formula; space group; method; V/N [Å^3/atom]
Mn2Pd4GaSn; R-3m; DFT (r2SCAN); 15